Mn3V2O8 in Cmce
functional: r2SCAN+U, quasi-harmonic to first order
average linear thermal expansion coefficient at 300 K (r2SCAN+U): 8.8 ppm/°C
mean linear thermal expansion coefficient from 300 to 1000 K calculated with r2SCAN+U: 9.9 ppm/°C
average Grüneisen parameter at 300 K (r2SCAN+U): 1.10
(∂p/∂T)_V (300 K, r2SCAN+U): 2.91 MPa/K